PET-OMAD-S (machine-learned potential) run on ordered Sc0.25In0.75N (Pm-3m, #221) finished: bulk modulus = 183 GPa
SevenNet-l3i5 (machine-learned potential) run on Cu2ScAlO4 (C2/m, #12) finished: bulk modulus = 148 GPa
PET-OMAD-S (machine-learned potential) run on ordered Mg0.5Zn0.5Se (R3m, #160) finished: bulk modulus = 53 GPa
r2SCAN run on LuPt2Cd (I4/mmm) finished: bulk modulus = 149 GPa
PBEsol run on CsAu3Te2 (P-3m1, #164) finished: bulk modulus = 12 GPa
r2SCAN run on Pd2HgIn (Fm-3m, #225) finished: bulk modulus = 134 GPa
r²SCAN+rVV10 run on Na2Mg3C6Cl8 (P-3m1, #164) finished: bulk modulus = 50 GPa
r2SCAN run on Ca2NpF8 (I4/mmm) finished: bulk modulus = 63 GPa